| formula | symmetry | case | method | remark | result |
|---|---|---|---|---|---|
| ZrB₁₂(111) [Fm3̄m] deposited on NdMg₂(111) [Fd3̄m] | - | - | r2SCAN+rVV10 | - | shortest interatomic distance across the interface 2.35 Å |
| BiRhTe | P2₁3 | - | Boltzmann equation in r2SCAN+rVV10 | - | fraction of the phonon thermal conductivity carried by interband tunneling at 300 K (r2SCAN BTE) 0.66 %; r2SCAN Boltzmann-transport lattice thermal conductivity anisotropy (highest/lowest direction) at 300 K 1.00; smallest eigenvalue of the κL tensor at 300 K (r2SCAN-BTE) 10.92 W/m·K; mean phonon Γ/ω at 300 K (r2SCAN BTE) 0.35 %; average lattice thermal conductivity at 300 K (r2SCAN+rVV10) 10.92 W/m·K |
| Cs₂P₂SO₅ | Imm2 | -1% biaxial strain in the (001) plane | HISS | - | theoretical minimum vertical band gap 6.284 eV |
| CdI2-type hafnium disulfide | - | +1.5% biaxial strain in the (0001) plane, other dimensions held | TM | - | theoretical minimum vertical band gap 1.951 eV |
| La₂MgZn₄Ga₃ | P4̄m2 | - | r2SCAN | - | average imaginary part of the interband relative permittivity (800–2500 nm) 30 |
| Cs₄HgSb₂ | R3̄m | - | HSE06 | - | theoretical smallest direct gap 1.66 eV; theoretical Eg (with SOC) 1.40 eV; theoretical SOC-corrected minimum direct gap 1.49 eV |
| RbTlAl₂O₄ | R3 | - | r2SCAN | - | crystallographic density Dx 5.56 g/cm^3; E_hull (compound itself excluded from the hull) 4 meV per atom; E_coh 5.23 eV/atom |
| In₃Ga₃SeTe₅ | Cm | two-dimensional (2D) nanosheet, 1 layer | LDA | doubtful: it includes the strain energy of another functional's geometry | ΔEf -0.27 eV/atom |